DFT results

Within r2SCAN, α-eucryptite (LiAlSiO4) in R3 is found to have a compression modulus of 99 GPa.
Al₃Ru in P6₃/mmc was studied in r2SCAN, where its electronic density of states near the Fermi level (within about 0.2 eV) equals 0.252 states/eV per atom.
cubic Cu₃Au(111)/monoclinic CuNbO₃(021) was studied in r2SCAN+rVV10 (remark: this method failed a lab check: work of separation), where its separation work equals 0.95 J m⁻².
Within WC, Cl₄CoCs₂F₂ in I4/mmm is found to have an electronic density of states near the Fermi level (within about 0.4 eV) of 0.627 states/eV per atom, a DOS spin polarization near E_F of -64.55 % and a maximum site-projected spin moment of 0.830 Bohr magnetons.
KS₆TaU in P312 was studied in r2SCAN+rVV10, where its mean K Bader volume equals 21.3 Å³, its mean U Bader volume equals 17.4 Å³, its mean Ta Bader volume equals 11.9 Å³ and its mean S Bader volume equals 32.3 Å³.
Within HSE06, C₂₂H₃₆N₄O₈ in P1̄ is found to have a calculated band gap E_g of 4.9 eV.
Within r2SCAN, Ag₂IrNi in I4/mmm is found to have a net spin moment of 0.4 μB per atom.
BiCr₂O₈Ti in Cmmm was studied in r2SCAN+U, where its DOS at the Fermi level equals 0.19 per eV per atom.
Within r2SCAN, Si₄Y₃Zn₂ in C2/m is found to have a plasma frequency of 3.53 eV, a square root of the mean-square Fermi velocity of 6.11 ×10⁵ m/s, a ρλ of 25.2 ×10⁻¹⁶ Ω m², a ħω_p,min of 3.16 eV, an ω_p,max of 3.88 eV and a product of resistivity and electron mean free path along the most favourable axis of 22.2 ×10⁻¹⁶ Ω m².
Within HSE06, Cd₂CsNaSb₂ in P3̄m1 (ε_[11̄00] = -3%, uniaxial) is found to have a calculated band gap E_g of 0.5 eV.
Within HSEsol, MgSi2B12 in Pbam is found to have a calculated band gap E_g of 2.5 eV.
Within r2SCAN, PuNbO6 in R-3 is found to have a formation energy relative to the convex hull of 168 meV atom⁻¹, a cohesive energy of 5.78 eV atom⁻¹, a density ρ of 6.26 g/cm^3 and a formation energy per atom including spin-orbit coupling of -2.526 eV atom⁻¹.